Calculated properties

Calculations on a neutral interstitial N atom (N$_\text{i}$) in NiHg$_{4}$ [Im$\bar{3}$m] (25-atom cell) with BEEF-vdW yield a density of states within about 0.4 eV of the Fermi level of 0.351 states/eV per atom.
Calculations on SrSc2O4 [Cmcm] with DFT-r2SCAN yield an electronic permittivity by r2SCAN of 4.20.
Calculations on NaOsO$_{3}$ [Pnma] with rev-vdW-DF2 yield an elastic constant C33 of 254 GPa, an elastic constant C44 of 66.0 GPa and an elastic constant C66 of 72.6 GPa.
With DFT-HSE06, we obtain for ZnTcF$_{6}$ [P$\bar{3}$1c] a theoretical band gap of 4.39 eV.
Calculations on MgY$_{5}$Mn$_{3}$Ni$_{3}$ [Imm2] (on the lattice of MgSc5Mn3Ni3) with PBEsol+DMFT yield a largest lasting moment of a d shell in the paramagnet of 2.498 μB and a largest instantaneous moment of a d shell of 2.875 μB.
With r2SCAN shifted to the HSE06 gap, we obtain for CaTiWO$_{6}$ [P$\bar{3}$1c] an onset of direct absorption at 1 per μm of 4.97 eV, a theoretical onset above band gap of 0.07 eV, an onset of direct absorption at 10 per μm of 5.06 eV, a direct absorption at 589 nm of 0.00 per μm and an efficiency of an ideal solar cell 0.5 μm thick by direct absorption of 0.0 %.
With DFT-HSE06, we obtain for CsTlBa$_{2}$V$_{2}$O$_{8}$ [P2$_{1}$] a theoretical least direct gap of 5.14 eV and a theoretical band gap with spin-orbit coupling of 4.86 eV.
Calculations on valence-band holes in calcium tantalum aluminum silicate (Ca$_{3}$Al$_{3}$TaSi$_{2}$O$_{14}$) [P321] with HSE06 + spin-orbit coupling yield a Seebeck coefficient at 900 K (doping 1e+18 per cm³) of 840 μV/K, a Seebeck coefficient at 900 K (doping 1e+19 per cm³) of 642 μV/K, a Seebeck coefficient at 900 K (doping 1e+20 per cm³) of 443 μV/K and a Seebeck coefficient at 900 K (doping 1e+21 per cm³) of 245 μV/K.
With r2SCAN+rVV10, we obtain for Al$_{4}$N$_{3}$P [R3m] an energy of formation of -1.20 eV/atom.
Calculations on Li$_{3}$Hg [Fm$\bar{3}$m] with DFT-r2SCAN yield a nearest neighbours (Li–Hg) of 2.82 Å and a nearest neighbours (Li–Li) of 2.82 Å.
With r2SCAN+rVV10, we obtain for La₃AuN [Cmcm] a mean Bader charge (La) of 1.24 e, a mean Bader charge (Au) of -1.91 e and a mean Bader charge (N) of -1.80 e.
Calculations on RbNa$_{2}$Tl$_{3}$Cl$_{6}$ [C2/m] with DFT-HSE06 yield a theoretical band gap of 4.19 eV.
With r2SCAN shifted to the HSE06 gap, we obtain for Ba$_{2}$NF [I4$_{1}$/amd] a theoretical onset above band gap of 0.06 eV, an onset of direct absorption at 10 per μm of 2.10 eV, a direct absorption at 589 nm of 10 per μm and an efficiency of an ideal solar cell 0.5 μm thick by direct absorption of 30.6 %.
Calculations on YCoGa$_{5}$ [P4/mmm] with DFT-r2SCAN yield a volume of 16.9 Å³/atom.
Calculations on Ag$_{5}$Al$_{3}$ [C2/m] with DFT-r2SCAN (remark: metallic, and in good metals electrons carry most of the heat) yield an electronic thermal conductivity by Wiedemann Franz at 300 K of 98 W/(m K), a bulk over shear modulus of 3.22, a longitudinal sound speed of 4.38 km/s, a transverse sound speed of 2.05 km/s, a mean sound speed of 2.31 km/s, a Debye temperature of 270 K and a minimum lattice thermal conductivity of 0.73 W/(m K).
Calculations on Sb2O3 [Pccn] with DFT-HSE06 yield a theoretical band gap of 3.19 eV. Measurements on it find an optical gap of 3.3 eV (orthorhombic).